{"compound": "BaSr2CaO4", "space_group": "P4/mmm", "method": "SevenNet-0 (machine-learned potential)", "remark": "doubtful: the cell and its end members may not have kept one structure", "BaSr3O4–BaCa3O4 mixing energy (Pm-3m endmembers as reference) [meV/atom]": 12.54}